DFT results

Within HSE, Al_Ga–F_N in GaN (remark: shallow levels aren't counted) is found to have a maximum stable defect charge q of 2 e and a lowest stable charge state of 0 e.